We ran r²SCAN+U on Sr4Ti3TaO12 (strontium titanium tantalum oxide) (Im-3m) and found that its interband ε2 at 0.5 eV is 0.36, its interband ε2 at 0.75 eV is 0.09, its interband ε2 at 1 eV is 0.06, its interband ε2 at 1.25 eV is 0.02, its interband ε2 at 1.5 eV is 0.01 and its interband ε2 at 2 eV is 0.00.